Simulation summary

crystal & symmetry & method & remark & result \\
\hline
Hf$_2$AlSn & P2$_1$/m & r2SCAN & - & unit cell volume (Z = 2) 165.3 Å³ \\
tetragonal PbGe$_7$ & I$\bar{4}$2m & GFN1-xTB (tight binding) & - & unit cell volume 417.3 Å³; number of formula units Z 2 \\
WMoGe & P3m1 & PET-OMat-S (machine-learned potential) & - & unit cell volume (Z = 1) 47.92 Å³ \\
alpha-Al2O3 & R-3c & optB88-vdW & - & cell volume V (hexagonal axes, 30 atoms) 260.7 Å³; volume per atom 8.690 Å³ \\
trigonal Ga$_3$B$_3$N$_4$P$_2$ & P3m1 & rev-vdW-DF2 & - & volume of the unit cell (Z = 1) 143.7 Å³ \\
hexagonal W$_2$HgS$_4$ & P$\bar{6}$m2 & r2SCAN+rVV10 & - & unit-cell volume (Z = 2) 317.8 Å³ \\
tetragonal CrVMoNbC$_2$ & P4mm & r2SCAN & - & unit cell volume (Z = 1) 68.97 Å³ \\
FeReO5 & C2/c & r2SCAN+U & - & conventional cell volume (28 atoms) 441.0 Å³; volume per atom 15.75 Å³ \\
tetragonal Au$_4$Ti & I4/m & r2SCAN+rVV10 & - & volume of the conventional unit cell (10 atoms) 167.0 Å³; volume per atom 16.70 Å³ \\
monoclinic IrY$_2$Ge & P2$_1$/m & PBEsol & - & volume of the unit cell (8 atoms) 173.8 Å³ \\
cubic Ga$_{12}$CoU$_4$ & Im$\bar{3}$m & r2SCAN & - & unit cell volume 625.3 Å³; number of formula units Z 2; volume per atom 18.39 Å³ \\
monoclinic Au$_3$AgPd$_6$Sb$_2$ & Cm & MS-PBEl & doubtful: it relaxed to a cell whose proportions differ from the given one's by over 8% & cell volume 397.5 Å³; number of formula units Z 2 \\
CaMnF6 & R-3m & HSE06 & - & unit-cell volume (hexagonal axes) 282.5 Å³; number of atoms in the cell 24 \\
monoclinic AgCo$_6$ & C2/m & r2SCAN & - & unit cell volume 165.2 Å³; number of atoms in the cell 14 \\
Pr2Rh3Ge5 & Ibam & r2SCAN & - & unit cell volume (40 atoms) 741.2 Å³ \\
orthorhombic Pd$_2$HfMg & Cmmm & r2SCAN-L & - & volume of the unit cell (Z = 2) 140.0 Å³; volume per atom 17.51 Å³ \\